We ran DFT-r2SCAN on Bi$_{2}$O$_{3}$ (bismuth oxide) (P2$_{1}$2$_{1}$2) and found that its total magnetic moment is 0.00 μB/formula unit.